Simulation summary

At the PBEsol level, Ti8LiPdZn2 [I4/mmm, no. 139] shows a unit cell volume (Z = 2) of 376.2 Å³ and a volume per atom of 15.68 Å³.

According to PBEsol, Mg2SnGeN4 [Pc, no. 7] has a unit-cell volume of 205.6 Å³, a number of formula units Z of 2 and a volume per atom of 12.85 Å³.

At the r2SCAN level, FeH (iron monohydride) [Fm-3m, no. 225] shows a volume of the unit cell of 54.40 Å³ and a number of atoms in the cell of 8.

According to r2SCAN, RhPtBi2 [P-3m1, no. 164] has a cell volume (Z = 1) of 88.00 Å³.

At the PBEsol level, Cu4Cl3Br [P4/mmm, no. 123] shows a unit-cell volume (8 atoms) of 127.0 Å³.

According to SevenNet-0 (machine-learned potential), PdNi4 [C2/m, no. 12] has a cell volume (Z = 2) of 117.9 Å³ and a volume per atom of 11.79 Å³.

According to MACE-MPA-0 (machine-learned potential), Mg2Cd2S3Se [Cmm2, no. 35] has a unit cell volume of 410.7 Å³ and a number of formula units Z of 2.

At the SevenNet-0 (machine-learned potential) level, Pb3MgO4 [P4/mmm, no. 123] shows a volume of the unit cell (Z = 1) of 140.5 Å³.

According to SevenNet-0 (machine-learned potential), TiTa7 [P2/m, no. 10] has a conventional cell volume of 145.3 Å³ and a number of atoms in the cell of 8.

At the EAM (force field) level, CoNi5Cu4 [P4/mmm] shows a cell volume of 112.8 Å³ and a number of atoms in the cell of 10.

According to r2SCAN, Sn2GeSi [I-42d, no. 122] has a volume of the unit cell of 447.2 Å³ and a number of formula units Z of 4.

According to MS-PBEl, Al4GaN5 [Immm] has a unit cell volume of 171.9 Å³, a number of formula units Z of 2 and a volume per atom of 8.595 Å³.

At the SevenNet-0 (machine-learned potential) level, Nb3VPt6Zn2 [I4mm] shows a conventional cell volume (Z = 2) of 379.9 Å³.

At the r2SCAN level, Mg5CdGa2 [Amm2, no. 38] shows a cell volume (16 atoms) of 324.8 Å³.

According to PET-OMAD-S (machine-learned potential), GaAl4P5 [R3m, no. 160] has a unit cell volume (hexagonal axes, 30 atoms) of 611.8 Å³ and a volume per atom of 20.39 Å³.

At the r2SCAN level, Sr2La2CuW2O12 [R-3m, no. 166] shows a cell volume V (hexagonal axes, 57 atoms) of 722.9 Å³ and a volume per atom of 12.68 Å³.

According to r²SCAN+rVV10, ZnSb2F8 [C2/m, no. 12] has a unit cell volume (22 atoms) of 310.2 Å³.

According to PBEsol, wurtzite cadmium telluride (remark: doubtful) has a volume of the unit cell (4 atoms) of 135.5 Å³.

According to HSE12s+SOC, LaNi4Si [Cmmm, no. 65] has a conventional cell volume of 168.5 Å³ and a number of formula units Z of 2.

At the PET-OMat-S (machine-learned potential) level, ZnGaSbS [R3m, no. 160] shows a unit-cell volume (hexagonal axes) of 304.5 Å³ and a number of atoms in the cell of 12.

According to r2SCAN, BaZnIn3 [I4mm] has a unit-cell volume of 274.2 Å³ and a number of formula units Z of 2.

According to PBEsol, K2Al2SeS3 [P1, no. 1] has a conventional cell volume of 245.2 Å³ and a number of atoms in the cell of 8.

According to MACE-MPA-0 (machine-learned potential), Nb8W2Mo [C2/m, no. 12] has a unit cell volume of 385.7 Å³ and a number of atoms in the cell of 22.

At the PBEsol level, galena (PbS) [Fm-3m] shows a unit cell volume of 205.7 Å³ and a number of formula units Z of 4.

At the EAM (force field) level, AlCu [P3m1, no. 156] shows a volume of the unit cell of 57.51 Å³, a number of atoms in the cell of 4 and a volume per atom of 14.38 Å³.

At the r2SCAN level, TcAsS [P-1] shows a conventional cell volume of 223.8 Å³ and a number of formula units Z of 4.

According to HSE06, Sc2SnN3 [Immm, no. 71] has a unit cell volume of 146.6 Å³, a number of atoms in the cell of 12 and a volume per atom of 12.22 Å³.

At the PBEsol level, Sr2CaMg3 [P4/mmm] shows a cell volume V (6 atoms) of 201.3 Å³ and a volume per atom of 33.55 Å³.

At the r2SCAN level, HfTaCr4 [F-43m] shows a cell volume of 338.6 Å³ and a number of formula units Z of 4.

At the OFR2 level, BeIn2SiN4 [I-42m, no. 121] shows a volume of the unit cell of 187.1 Å³ and a number of formula units Z of 2.

At the r2SCAN level, Y6Rh2Ga [Immm, no. 71] shows a unit cell volume (Z = 4) of 916.6 Å³.

At the r2SCAN level, InAl2PAs2 [Immm] shows a unit cell volume (Z = 2) of 228.3 Å³.